Computed values

Task: estimate the r²SCAN result for PtNbGe (Pnma).
Answer: bulk modulus K 204 GPa

Task: estimate the r²SCAN result for amorphous Co50Ta50 (remark: a learned potential made the glass).
Answer: material density 13.9 g/cm3

Q: What does r2SCAN + SOC give for free holes in CdBa2B6O12 (R-3)?
A: The (S²σ/τ)_max at room temperature is 16 ×10¹⁰ W/(m K² s), the (S²σ/τ)_max at T = 600 K is 21 ×10¹⁰ W/(m K² s) and the (S²σ/τ)_max at T = 900 K is 24 ×10¹⁰ W/(m K² s).

Task: estimate the HSEsol result for Bi6Ag3PtNi2 (R-3).
Answer: D(E) averaged from about 0.4 eV below to about 0.4 eV above EF 0.299 states/eV per atom and mixing energy relative to PtAgBi2 and NiAgBi2 in the P-3m1 structure 1.244 meV per atom

Task: estimate the r²SCAN result for RaTi(PO4)2 (C2/m).
Answer: energy separation between the two highest valence bands 0.10 eV

Task: estimate the r²SCAN result for Al3CoHf2 (P6_3/mmc).
Answer: volume per atom 16 Å3/atom

Task: estimate the r²SCAN result for ZnHf2P (P2_1/m).
Answer: 44 component of the elastic stiffness tensor in Voigt notation 149 GPa, 55 component of the elastic stiffness tensor in Voigt notation 81.9 GPa, 66 component of the elastic stiffness tensor in Voigt notation 83.2 GPa, 15 component of the elastic stiffness tensor in Voigt notation -19.6 GPa, 25 component of the elastic stiffness tensor in Voigt notation 13.8 GPa and 35 component of the elastic stiffness tensor in Voigt notation -4.3 GPa

Q: What does r2SCAN+U give for SnCrBa2O6 (I4/mmm)?
A: The elastic shear modulus is 108 GPa, the Young modulus is 266 GPa, the Poisson's ratio σ is 0.23, the D_calc is 6.87 g/cm3, the bulk modulus of elasticity is 164 GPa and the A^U is 0.03.

Task: estimate the r2SCAN + SOC result for Li3SrVN3 (R-3).
Answer: spin-splitting energy ΔE (VB) 0.00 meV, coefficient α of the SOC-induced valence-band spin splitting 0.00 eV Å, spin splitting ΔCB 0.00 meV and linear spin-splitting coefficient of the conduction band 0.00 eV Å

Task: estimate the GGA-PBEsol result for MnCu2Cl4 (I-4).
Answer: E_form -0.7 eV atom⁻¹

Task: estimate the r2SCAN+U result for Rb3U2PuO9 (P3m1).
Answer: total magnetic moment per atom 0.0 μ_B/atom

Task: estimate the r2SCAN+rVV10 result for Ti(0001) on Li2SiO3(100) (lithium metasilicate structure) (remark: this method failed its lab check).
Answer: work of separation 1.04 J m⁻², interfacial work of adhesion (bounded above by 2γ of the metal) 1.04 J m⁻² and angle of contact 124 degrees

Task: estimate the GGA-PBEsol result for AlSr3PO3 (P6_3/mmc).
Answer: volume per atom 21 Å3/atom

Q: What does r²SCAN give for InBiS3 (Ama2)?
A: The powder SHG coefficient is 8.13 pm/V, the maximum SHG coefficient d for parallel pump and harmonic polarizations is 15.6 pm/V and the nonlinear optical Miller delta δM is 0.023 pm/V.

Task: estimate the PBEsol+DMFT at 600 K with a fixed double counting result for Co3CrZr4As4 (Pm) (double counting: fixed, bands: pbesol, kelvin: 600).
Answer: magnetic-ion PDOS normalized to the total DOS at the poorer DMFT gap edge (0 when the gap is absent or determined by a wide band) 0.00 %

Q: What does r2SCAN + SOC give for HfTe5 (Cmcm) (remark: The undoped crystal's own electrons and holes change the coefficient by 10 μV/K or more up to 10¹⁹ per cm³ at 300 K, up to 10²⁰ at 600 K and up to 10²⁰ at 900 K, and the second set's often at heavier doping and lower temperature too. Those values, of which some even have their sign reversed, hang on the gap, and on giving electrons and holes the same relaxation time. r2SCAN can close a real gap. HSE06 gives these bands a gap of 0.06 eV)?
A: The intrinsic Seebeck coefficient along the c axis at room temperature is -133 μV/K, the intrinsic Seebeck coefficient along the c axis at 600 K is -140 μV/K and the intrinsic Seebeck coefficient along the c axis at 900 K is -125 μV/K.